Computed values

* monoclinic S₂TeZr (space group Pm, No. 6), ε_biax = +1% in the (001) plane: HSE06+D3(BJ) calculated VBM–CBM gap 0.7 eV
* monoclinic CaCdO₅Te (space group C2, No. 5): r2SCAN meta-GGA calculated VBM–CBM gap 2.1 eV
* cubic Ag₄Se₈Sn₃ (space group P4₁32, No. 213): HSE06 hybrid DFT calculated VBM–CBM gap 0.1 eV
* trigonal Al₃CuW₄ (space group P3m1, No. 156): r2SCAN meta-GGA calculated VBM–CBM gap 0.0 eV
* rhombohedral Ba₃BiO₆ (space group R3̄, No. 148): HSE06 hybrid DFT calculated VBM–CBM gap 0.3 eV
* tetragonal Bi₂ClO₄Yb (space group P4/mmm, No. 123): HSE06 hybrid DFT calculated VBM–CBM gap 2.5 eV
* monoclinic Lu₅O₁₂Re₂ (space group C2/m, No. 12): HSE06 hybrid DFT calculated VBM–CBM gap 0.6 eV
* rhombohedral Al₂AsGa₃Sb₄ (space group R3m, No. 160): DFT-LDA calculated VBM–CBM gap 0.0 eV